Calculations on one strontium and one vanadium atom with their lattice sites swapped in VSrO3 [P21/m, monoclinic] (charge: 0) with r2SCAN+U (remark: ends as another defect, in which an exchanged atom lies far from the site that it was given) yield a close anti-site pair energy of 3.82 eV.